First-principles data

crystal, symmetry, system, functional, remark, result
InAlP2, P-4m2, "Ce on In's site, in the growth that favours it most", r²SCAN with HSE06 band edges, -, formation energy with Fermi level at valence band top (charge +1) 1.89 eV; formation energy with Fermi level at valence band top (charge 0) 2.29 eV; formation energy with Fermi level at valence band top (charge -1) 4.85 eV; formation energy with Fermi level at valence band top (charge -2) 7.58 eV
Fe3CoSi4, "P3_1, trigonal", (02-21) surface plane, r2SCAN meta-GGA, -, surface energy 2.24 J/m²
"silver(I,III) oxide (AgO)", "P4_2/mmc, tetragonal", -, DFT (PBEsol), -, lowest optical phonon at the zone centre (negative if imaginary) 118.2 cm⁻¹; resistivity from phonons at 300 K (in the basal plane) 95.34 μΩ cm; resistivity from phonons at 300 K (along c) 56.45 μΩ cm; electron-phonon coupling constant λ 0.759; electrons' mean free path at 300 K 2.335 nm
hafnia (HfO2), "Pca2_1, orthorhombic", Ce atom occupying a Hf lattice site, r²SCAN with HSE06 band edges, further charges may be stable, zero phonon line (hole capture at charge -1) 3.68 eV; relaxation energy (hole capture at charge -1) 0.91 eV; mean phonon energy (hole capture at charge -1) 74 meV; emission peak if radiative (hole capture at charge -1) 2.78 eV
K2Li2Cd2Se3S, "C2, monoclinic", -, r2SCAN meta-GGA, without LO-TO splitting, highest zone-center phonon frequency 352 cm⁻¹
C9H12N6OS, "P-1, triclinic", -, r²SCAN+rVV10, -, energy above hull 146 meV/atom; cohesive energy 4.72 eV/atom; density 1.54 g/cm³
Hf8Bi, "I4/mmm, tetragonal", -, r2SCAN meta-GGA, -, wavelength (dip in reflectance) 400 nm; reflectance (dip in reflectance) 46 %
Hg2CdS3, "Cmc2_1, orthorhombic", -, HSE06 with spin–orbit coupling, -, undoped Seebeck coefficient with scattering by density of states (600 K) -832 μV/K; undoped Seebeck coefficient with scattering by density of states (900 K) -543 μV/K